Calculations on beta-zinc pyrophosphate with DFT (r2SCAN) yield an electron Frohlich coupling of 2.90, an electron polaron binding of 158 meV, an electron polaron mass of 0.78 m_e, a hole Frohlich coupling of 5.69 and a mean longitudinal polar phonon of 52 meV.
Calculations on Sr2MgTeO6 (C2/m) with DFT (r2SCAN) yield an electron Frohlich coupling of 2.29, an electron polaron binding of 141 meV, an electron polaron mass of 0.70 m_e and a mean longitudinal polar phonon of 59 meV.